Computed values

crystal, space group, method, K0 [GPa]
LaAu₄Pb₃, P4/mmm, DFT (PBEsol), 68